Crystal, Symmetry, System, Functional, Mean outward relaxation of the nearest neighbours around the defect [angstrom], Largest displacement of a host atom [angstrom]
trigonal Cs2NaMnH6, P-3m1, "point defect V(Na) (q = 0), cell size N_atoms = 60", r²SCAN, 0.040, 0.143